Calculated properties

Cu2ZnSnS4 in P-42m, electrons by r2SCAN + SOC (remark: The undoped crystal's own electrons and holes change the coefficient by 10 μV/K or more up to 10¹⁸ per cm³ at 300 K, up to 10¹⁹ at 600 K and up to 10²⁰ at 900 K, and the second set's often at heavier doping and lower temperature too. Those values hang on the gap, and on giving electrons and holes the same relaxation time. r2SCAN usually makes a gap too narrow. HSE06 gives these bands a gap of 0.98 eV) → maximum power factor per unit relaxation time (PF/τ) for Seebeck magnitudes ≥ 100 μV/K at 300 K 2.9 ×10¹⁰ W/(m K² s)
thortveitite-type indium disilicate, conduction electrons by r2SCAN + SOC → peak thermoelectric power factor per relaxation time at 300 K 2.6 ×10¹⁰ W/(m K² s), peak thermoelectric power factor per relaxation time at 600 K 7.1 ×10¹⁰ W/(m K² s), peak thermoelectric power factor per relaxation time at 900 K 13 ×10¹⁰ W/(m K² s)
tribarium tungstate in #148, conduction electrons by HSE06 + SOC → peak thermoelectric power factor per relaxation time at 300 K 11 ×10¹⁰ W/(m K² s), peak thermoelectric power factor per relaxation time at 600 K 18 ×10¹⁰ W/(m K² s), peak thermoelectric power factor per relaxation time at 900 K 20 ×10¹⁰ W/(m K² s)
chalcopyrite MgSiAs2 in I-42d, holes by r2SCAN + SOC → maximum power factor per unit relaxation time (PF/τ) for Seebeck magnitudes ≥ 100 μV/K at 300 K 10 ×10¹⁰ W/(m K² s)